HgFe2O4 [Fd-3m], temperature: 300, grain: 50, mass of: Hg, mass: 112.4
functional: Boltzmann equation in r²SCAN+U, with Hg's mass set to 112.4
remark: without scattering by spins
lattice thermal conductivity along the b axis at room temperature (BTE, r2SCAN+U) with the atomic mass of one element modified: 4.06 W/(m·K)
κ_ph ∥ c (300 K, phonon BTE, r2SCAN+U, mass of one atomic species changed): 4.06 W/(m·K)
mean LTC at room temperature and 50 nm grain size from BTE calculations in r2SCAN with a Hubbard U correction after changing one element's atomic mass: 2.79 W/(m·K)